Simulation summary

DFT-r2SCAN predicts that the Mn-Bi compound MnBi in P4/mmm, tetragonal has a largest atomic moment of 4.35 μB, a magnetisation of 0.00 T, a size of the spin polarisation at Fermi level of 0.00 % and a lead of parallel spins over the best other order of -108 meV per magnetic atom. Experiment gives MnBi (NiAs type, P63/mmc) a saturation magnetisation of 0.77 T (300 K). Experiment gives MnBi (low-temperature phase, NiAs type, P63/mmc) an ordered moment of 4 μB (for Mn, 10 K, neutron diffraction).
r²SCAN+U predicts that Mg2CoSe3 in Cmc21 has a largest atomic moment of 2.55 μB, a magnetisation of 0.00 T and a lead of parallel spins over the best other order of -19 meV per magnetic atom.
DFT-r2SCAN gives Fe3Co4Si in Im-3m a largest atomic moment of 3.10 μB, a magnetisation of 2.02 T, a size of the spin polarisation at Fermi level of 8 % and a lead of parallel spins over the best other order of 197 meV per magnetic atom.
r²SCAN+U gives rock-salt MnO in Fm-3m a largest atomic moment of 4.25 μB, a magnetisation of 0.00 T and a lead of parallel spins over the best other order of -71 meV per magnetic atom. Measurements on it find an ordered moment of 4.58 μB (for Mn).
r²SCAN+rVV10 predicts that Cu9CoO5 (copper cobalt oxide) in P2/c, monoclinic (remark: the magnetic order is undecided) has a largest atomic moment of 1.77 μB, a magnetisation of 0.00 T and a lead of parallel spins over the best other order of -1 meV per magnetic atom.
DFT-r2SCAN predicts that the Ba-Ta-Zn compound BaTa3Zn5 in Pmma, orthorhombic (remark: the magnetic order is undecided) has a largest atomic moment of 0.03 μB, a magnetisation of 0.01 T and a size of the spin polarisation at Fermi level of 1 %.
r²SCAN+rVV10 predicts that NbNi3Se5 (niobium nickel selenide) in C2/m, monoclinic has a largest atomic moment of 1.15 μB, a magnetisation of 0.05 T and a size of the spin polarisation at Fermi level of 18 %.
DFT-r2SCAN predicts that Mn2 O5 Si1 in C2/c, monoclinic has a largest atomic moment of 3.23 μB, a magnetisation of 0.00 T and a lead of parallel spins over the best other order of -71 meV per magnetic atom.
DFT-r2SCAN gives Au2RuO6 (gold ruthenium oxide) in C2/m, monoclinic a largest atomic moment of 1.01 μB, a magnetisation of 0.00 T and a lead of parallel spins over the best other order of -43 meV per magnetic atom.
DFT-r2SCAN gives MnN (manganese nitride) in F-43m, cubic a largest atomic moment of 2.84 μB, a magnetisation of 0.00 T, a size of the spin polarisation at Fermi level of 0.00 % and a lead of parallel spins over the best other order of -151.4 meV per magnetic atom. Measurements on MnN (θ, tetragonally distorted rocksalt, I4/mmm) find an ordered moment of 3.3 μB (for Mn, 298 K, neutron powder diffraction).
r²SCAN+rVV10 predicts that CrS2 (chromium sulfide) in P-3m1, trigonal has a largest atomic moment of 2.43 μB, a magnetisation of 0.48 T, a size of the spin polarisation at Fermi level of 70 % and a lead of parallel spins over the best other order of 45 meV per magnetic atom.
DFT-r2SCAN predicts that Ti3Mn3GaGe2 (titanium manganese gallium germanide) in P-62m, hexagonal has a largest atomic moment of 3.33 μB, a magnetisation of 0.61 T, a size of the spin polarisation at Fermi level of 20 % and a lead of parallel spins over the best other order of 136.5 meV per magnetic atom.
r²SCAN+rVV10 predicts that Y2RuO7 (yttrium ruthenium oxide) in P2_1, monoclinic has a largest atomic moment of 1.54 μB and a magnetisation of 0.00 T.
DFT-r2SCAN predicts that L12 Ni3Cu has a largest atomic moment of 0.62 μB, a magnetisation of 0.47 T, a size of the spin polarisation at Fermi level of 62 % and a lead of parallel spins over the best other order of 52 meV per magnetic atom.
DFT-r2SCAN predicts that CuNi3O6 (copper nickel oxide) in P1, triclinic (remark: the magnetic order is undecided) has a largest atomic moment of 0.78 μB and a magnetisation of 0.11 T.
r²SCAN+U predicts that NiV2O4 in Imma has a largest atomic moment of 1.62 μB, a magnetisation of 0.32 T and a lead of parallel spins over the best other order of -59 meV per magnetic atom.